- VTaN₂ (space group Pmm2): PET-OMat-S (machine-learned potential) volume per atom 10 Å³ per atom